Simulation summary

Ba<sub>4</sub>Mo<sub>3</sub>O<sub>10</sub> (space group I4/mmm, tetragonal)
functional: r2SCAN
total spin moment: 0.00 μB/formula unit

NiPtRu<sub>2</sub> (space group Pmm2, orthorhombic)
functional: r2SCAN
total magnetic moment per formula unit: 0.00 μB

Pb5Tc2O12 (space group Cmcm)
functional: r2SCAN
total spin moment per formula unit: 0.00 μB

Ca<sub>5</sub>NaNi<sub>4</sub>O<sub>12</sub> (space group C2, monoclinic)
functional: r2SCAN+U
magnetic moment per formula unit: 5.00 μB